DFT results

compound & symmetry & case & method & remark & result \\
\hline
AgZnGaTe$_3$ & Cm, No. 8 & - & r2SCAN with spin–orbit coupling & The undoped crystal's own electrons and holes change the coefficient by 10 μV/K or more up to 10¹⁸ per cm³ at 600 K and up to 10¹⁹ at 900 K, and the second set's often at heavier doping and lower temperature too. Those values, of which some even have their sign reversed, hang on the gap, and on giving electrons and holes the same relaxation time. r2SCAN usually makes a gap too narrow. HSE06 gives these bands a gap of 0.83 eV & intrinsic electrical conductivity in the most conductive direction divided by the relaxation time at room temperature 0.00036 ×10¹⁸ per Ω m s; intrinsic electrical conductivity in the most conductive direction divided by the relaxation time at 600 K 0.088 ×10¹⁸ per Ω m s; intrinsic electrical conductivity in the most conductive direction divided by the relaxation time at 900 K 0.80 ×10¹⁸ per Ω m s; undoped σ/τ along the second-best conducting axis at room temperature 0.00019 ×10¹⁸ per Ω m s; undoped σ/τ along the second-best conducting axis at 600 K 0.038 ×10¹⁸ per Ω m s; undoped σ/τ along the second-best conducting axis at 900 K 0.29 ×10¹⁸ per Ω m s \\
ordered Mg$_{0.5}$Hg$_{0.5}$Te & R3m, No. 160 & neutral vacant tellurium site, site 3a at 0 0 0.87, Te-rich & r2SCAN+rVV10 & - & defect formation enthalpy ΔH$_f$ 1.8 eV \\
KLu$_2$FeO$_6$ & R$\bar{3}$, No. 148 & - & DFT (PBEsol) & - & ΔE$_f$ -2.3 eV/atom \\
fergusonite YNbO$_4$ & C2/c, No. 15 & indium atom occupying an yttrium lattice site, 1 in 4 & HSE06 hybrid DFT & doubtful: it includes the strain energy of another functional's geometry & ΔE$_{sub}$ 6.5 eV \\